First-principles data

r2SCAN+U run on Ca15Cu16MgO32 [I4/mmm] finished: unit cell volume = 1482 Å³, number of formula units Z = 2, volume per atom = 11.58 Å³
PBEsol run on RbScO2 [I-42d] finished: unit cell volume (16 atoms) = 298.8 Å³
r2SCAN+rVV10 run on Ba2SrLaS4 [P2/m] finished: volume of the unit cell (Z = 1) = 231.5 Å³
PBEsol run on Ag2MgI4 [P-42m] finished: unit cell volume = 249.8 Å³, number of formula units Z = 1
r2SCAN+rVV10 run on Lu5Pb3 [P63/mcm] finished: unit cell volume = 425.6 Å³, number of atoms in the cell = 16, volume per atom = 26.60 Å³
r2SCAN run on MgSeO3 (magnesium selenite) [Pnma] finished: unit cell volume (Z = 4) = 227.6 Å³, volume per atom = 11.38 Å³
r2SCAN run on FeMoO4 (iron(II) molybdate) [I41md] finished: conventional cell volume (Z = 4) = 259.2 Å³
PBEsol run on LiBSiO4 [I-4] finished: unit cell volume = 132.8 Å³, number of atoms in the cell = 14
PBE run on TlGaPAs [Pmm2] finished: volume of the conventional unit cell (Z = 1) = 104.3 Å³
PBE+U run on Sr5V3Fe2O15 [P-3m1] finished: unit-cell volume (25 atoms) = 310.2 Å³
LDA run on corundum-type indium oxide [R-3c] finished: unit cell volume (hexagonal axes, Z = 6) = 377.1 Å³, volume per atom = 12.57 Å³
r2SCAN+rVV10 run on Sc2Ta4O2Se11 [P-1] finished: conventional cell volume = 441.4 Å³, number of atoms in the cell = 19
AM05 run on Ti2Ir3Al [P4/mmm] finished: unit cell volume (6 atoms) = 84.82 Å³
PBE run on PbSi3Ge4 [P3m1] finished: unit cell volume (Z = 1) = 195.0 Å³, volume per atom = 24.38 Å³
r2SCAN run on K2MgO2 [Ibam] finished: cell volume (20 atoms) = 336.8 Å³
PBE run on Ti2CN [P4/mmm] finished: unit-cell volume = 39.40 Å³, number of formula units Z = 1, volume per atom = 9.849 Å³
r2SCAN run on MnGe15Te8Se8 [P1] finished: cell volume (Z = 1) = 821.8 Å³
r2SCAN run on Cs2NaAlH6 [Fm-3m] finished: unit cell volume = 634.1 Å³, number of atoms in the cell = 40, volume per atom = 15.85 Å³
r2SCAN run on HfVAl6 [P4/mmm] finished: conventional cell volume (8 atoms) = 125.9 Å³
LDA run on PbCd3SSe3 [Pmm2] finished: conventional cell volume = 230.4 Å³, number of atoms in the cell = 8
rev-vdW-DF2 run on Ge3SSe3Te2 [P3m1] finished: cell volume (Z = 1) = 213.9 Å³
PET-MAD-S 1.6 (machine-learned potential) run on GeSi5C5Sn [P3m1] finished: unit cell volume (12 atoms) = 151.8 Å³, volume per atom = 12.65 Å³
PBEsol run on KInS3 [Cmc21] finished: cell volume V (20 atoms) = 498.2 Å³
PBE run on NiBe2 [I4/mmm] finished: unit cell volume = 51.72 Å³, number of atoms in the cell = 6